Simulation summary

- Ce3Zn11 (space group Immm): r2SCAN energy above the ground-state hull 7 meV atom⁻¹, cohesive energy 2.33 eV per atom, density 7.31 g/cm³
- CsLiBaBr4 (space group P21/m): r2SCAN+rVV10 energy above the ground-state hull 24 meV atom⁻¹, cohesive energy 3.67 eV per atom, density 4.11 g/cm³
- AgGaCl4 (silver tetrachlorogallate) (space group I-4): r2SCAN+rVV10 energy above the ground-state hull 17 meV atom⁻¹, cohesive energy 3.07 eV per atom, density 3.31 g/cm³
- C6H5ClN2O (space group P21/c): r2SCAN+rVV10 energy above the ground-state hull 268 meV atom⁻¹, cohesive energy 4.98 eV per atom, density 1.65 g/cm³